Simulation summary

pyrochlore-type La₂Zr₂O₇(110)/cubic Si(110) interface; r²SCAN+rVV10 with HSE06 band edges; barrier height for holes going from La₂Zr₂O₇ to Si -3.10 eV; barrier height for electrons going from Si to La₂Zr₂O₇ 1.33 eV
ZrCu2Ga (Fm-3m), -2.25% uniaxial strain along [111]; r²SCAN+rVV10+SOC; density of states N(E) averaged over approximately EF ± 0.2 eV 0.279 states/eV per atom; mean magnitude of the group velocity on the Fermi surface 7.874 10⁵ m/s; energy difference ΔE with respect to the unstrained lattice 4.374 meV per atom; uniaxial tensile stress (negative in compression) -4.591 GPa
GaY₅S₅ (C2/m); r²SCAN; elastic constant C11 121 GPa; elastic constant C12 25.1 GPa; elastic constant C13 39.3 GPa; elastic constant C22 177 GPa; elastic constant C23 24.8 GPa; elastic constant C33 137 GPa
Mg3Ir (P63/mmc); r²SCAN (remark: has imaginary modes; without LO-TO splitting); highest Γ-point phonon frequency 340 cm-1
Ca₂SrO₃ (P-3m1), oxygen vacancy, Wyckoff position 1b at (0, 0, 0.5), most favourable chemical potential limit for the defect; r²SCAN with HSE06 band edges (remark: further charges may be stable); formation energy E_f of the defect with charge +2 for a Fermi level at the top of the valence band -4.97 eV; formation energy E_f of the defect with charge +1 for a Fermi level at the top of the valence band -2.71 eV; formation energy E_f of the defect with charge 0 for a Fermi level at the top of the valence band 1.22 eV
Au2SnBi (P-6m2), (11-20) surface, 8.9 Å film; HISS (remark: doubtful: it includes the strain energy of another functional's geometry); surface energy σ 0.58 J m-2
NiCoSi (Pnma); r²SCAN+SOC; Co orbital moment for magnetization along the a axis 0.044 μB
Nb₃C₂ (Fddd); r²SCAN; avg. Bader charge (Nb) 1.26 e; avg. Bader charge (C) -1.89 e